With PBE+U, we obtain for Cu$_{2}$MnF$_{4}$ (space group No. 91) a magnetic moment per formula unit of 0.00 μB.

With DFT (PBE), we obtain for WVSTe$_{3}$ (space group No. 156) (remark: another spin order may be lower) a magnetic moment per formula unit of 0.96 μB.